Computed values

- (0001)-oriented CaBe2As2 surface (P-3m1): r²SCAN γ_surf 0.56 J/m²
- (010)-oriented CaAg surface (Cmcm), Ca termination above Ag: r²SCAN γ_surf 0.55 J/m²
- Mg2HgTe3 (Imm2), (132) surface: r²SCAN γ_surf 0.30 J/m²
- (115)-oriented Ni4PtCu surface (Amm2): r²SCAN γ_surf 2.09 J/m²
- (112)-oriented BaPdGe3 surface (I4mm): r²SCAN γ_surf 0.73 J/m²
- Cr3NbS8 (R-3m), (11-23) surface: r²SCAN γ_surf 0.35 J/m²
- (10-11)-oriented Sc4ZrP5 surface (P6_3/mmc): r²SCAN γ_surf 2.17 J/m²
- ScZrIn (P63/mmc), (10-10) surface, 13.0 Å film: PET-OMat-S (machine-learned potential) γ_surf 1.27 J/m²
- (131)-oriented NbIr5 surface (Cmmm): r²SCAN γ_surf 2.62 J/m²
- (100)-oriented CsNaPtAs2 surface (Cmcm), 6.8 Å film: r2SCAN+D3(BJ) (remark: doubtful: it includes the strain energy of another functional's geometry) γ_surf 0.26 J/m²
- (11-22)-oriented Y5Si3H surface (P6_3/mcm): r²SCAN γ_surf 1.19 J/m²
- (11-20)-oriented Rh2HfSn surface (P6_3/mmc): r²SCAN γ_surf 1.75 J/m²
- (010)-oriented Ta3WMo surface (C2/m), 9.1 Å film: PBEsol γ_surf 2.93 J/m²
- (001)-oriented TaRuP surface (Pnma), Ru termination above P: r²SCAN γ_surf 2.45 J/m²
- (151)-oriented Y2InSn3 surface (Cmmm): r²SCAN γ_surf 0.73 J/m²
- (332)-oriented Hf4NiIr surface (I422): r²SCAN γ_surf 2.04 J/m²
- lanthanum platinum borocarbide (LaPt2B2C) (I4/mmm), (001) slab, half a layer of Pt termination above B: r²SCAN γ_surf 1.63 J/m²
- (10-11)-oriented MgTi4Mn2 surface (R-3m): r²SCAN γ_surf 1.84 J/m²
- (40-1)-oriented Cu2HfTe3 surface (C2/m), Te termination above Cu: r²SCAN γ_surf 0.23 J/m²
- ZnBeTeSe (R3m), (01-18) surface: r2SCAN+rVV10 γ_surf 0.58 J/m²
- (201)-oriented NaCd4BiAs4 surface (P2/m): r2SCAN+rVV10 γ_surf 0.51 J/m²
- (100)-oriented Zn2GeSe4 surface (I-42m): r2SCAN+rVV10 γ_surf 0.52 J/m²
- (001)-oriented SrMo4O8 surface (P-1): r²SCAN (remark: may be polar) γ_surf 1.13 J/m²
- (11-23)-oriented ThSc2Fe9 surface (R-3m): r²SCAN γ_surf 2.10 J/m²
- Hf4MnFe3 (P4/mmm), (110) surface, 11.0 Å film: PET-OMat-S (machine-learned potential) γ_surf 2.08 J/m²
- magnesium niobate (MgNb2O6) (P4_2/mnm), (101) slab: r²SCAN γ_surf 1.21 J/m²
- (001)-oriented NbW surface (Cmmm): r²SCAN γ_surf 2.91 J/m²
- YPt3As (I4mm), (100) surface, 10.0 Å film: MS-B86bl (remark: doubtful: it includes the strain energy of another functional's geometry) γ_surf 1.48 J/m²
- iron tetraphosphide (FeP4) (C222_1), (001) slab, 10.9 Å film: LDA (remark: doubtful: it includes the strain energy of another functional's geometry) γ_surf 1.44 J/m²
- (102)-oriented Y6Te2S surface (P2_1/c): r²SCAN γ_surf 0.92 J/m²
- CoSi4 (I4/mmm), (001) surface, no spin: r²SCAN γ_surf 1.44 J/m²
- (001)-oriented Sc2Ti2Sn2N surface (I4/mmm), 7.4 Å film: LDA (remark: doubtful: it includes the strain energy of another functional's geometry) γ_surf 0.82 J/m²